Calculated properties

With DFT-r2SCAN, we obtain for Cu4AuSb (space group F-43m) an elastic stiffness constant C11 of 173 GPa, an elastic stiffness constant C12 of 110 GPa and an elastic stiffness constant C44 of 47.1 GPa.
Calculations on Au6InZr (space group C2/m, monoclinic) with DFT-r2SCAN yield an elastic stiffness constant C44 of 38.1 GPa, an elastic stiffness constant C55 of 28.4 GPa, an elastic stiffness constant C66 of 37.9 GPa, an elastic stiffness constant C15 of -13.5 GPa, an elastic stiffness constant C25 of -2.2 GPa and an elastic stiffness constant C35 of 6.9 GPa.
Calculations on ordered Hf0.5Ti0.5O2 (space group P2/c, monoclinic) with DFT-r2SCAN yield an elastic stiffness constant C11 of 467 GPa, an elastic stiffness constant C12 of 129 GPa, an elastic stiffness constant C13 of 157 GPa, an elastic stiffness constant C22 of 202 GPa, an elastic stiffness constant C23 of 150 GPa and an elastic stiffness constant C33 of 458 GPa.
Calculations on bismuth thiophosphate (space group P2_1/c, monoclinic) with r2SCAN+rVV10 yield an elastic stiffness constant C46 of -6.5 GPa.
With DFT-r2SCAN, we obtain for AuInS2 (space group R-3m, rhombohedral) an elastic stiffness constant C11 of 81.1 GPa, an elastic stiffness constant C12 of 36.7 GPa, an elastic stiffness constant C13 of 54.9 GPa, an elastic stiffness constant C33 of 251 GPa, an elastic stiffness constant C44 of 5.4 GPa and an elastic stiffness constant C14 of 6.3 GPa.
Calculations on CuGa4IrY2 (space group Amm2, orthorhombic) with DFT-r2SCAN yield an elastic stiffness constant C44 of 49.7 GPa, an elastic stiffness constant C55 of 60.2 GPa and an elastic stiffness constant C66 of 97.0 GPa.
With DFT-r2SCAN, we obtain for CN4Sr4 (space group Pnma, orthorhombic) an elastic stiffness constant C44 of 17.2 GPa, an elastic stiffness constant C55 of 21.2 GPa and an elastic stiffness constant C66 of 17.2 GPa.
With r2SCAN+rVV10, we obtain for Ag2FO4S (space group C2, monoclinic) an elastic stiffness constant C46 of -0.3 GPa.
Calculations on Ca4Fe3H22Mg4 (space group P-43m, cubic) with DFT-r2SCAN yield an elastic stiffness constant C11 of 126 GPa, an elastic stiffness constant C12 of 35.6 GPa and an elastic stiffness constant C44 of 49.6 GPa.
With DFT-r2SCAN, we obtain for NaCl-type indium phosphide an elastic stiffness constant C11 of 163 GPa, an elastic stiffness constant C12 of 46.1 GPa and an elastic stiffness constant C44 of 33.8 GPa.
With DFT-r2SCAN, we obtain for Mn3Ru (space group Cmcm, orthorhombic) an elastic stiffness constant C44 of 23.9 GPa, an elastic stiffness constant C55 of 78.2 GPa and an elastic stiffness constant C66 of 82.6 GPa.
With DFT-r2SCAN, we obtain for Ag5AuZn6 (space group Immm, orthorhombic) an elastic stiffness constant C11 of 168 GPa, an elastic stiffness constant C12 of 109 GPa, an elastic stiffness constant C13 of 58.8 GPa, an elastic stiffness constant C22 of 111 GPa, an elastic stiffness constant C23 of 110 GPa and an elastic stiffness constant C33 of 168 GPa.
With DFT-r2SCAN, we obtain for Rh2Pd2Pt (space group Cmcm) an elastic stiffness constant C44 of 105 GPa, an elastic stiffness constant C55 of 114 GPa and an elastic stiffness constant C66 of 103 GPa.
With DFT-r2SCAN, we obtain for Mg5Rh6Si (space group Cmmm) an elastic stiffness constant C44 of 84.0 GPa, an elastic stiffness constant C55 of 76.9 GPa and an elastic stiffness constant C66 of 73.4 GPa.
With DFT-r2SCAN, we obtain for LiLuO8W2 (space group P2/c, monoclinic) an elastic stiffness constant C46 of 14.9 GPa.
With DFT-r2SCAN, we obtain for Ag5O4Sb (space group C2/m, monoclinic) an elastic stiffness constant C46 of -6.7 GPa.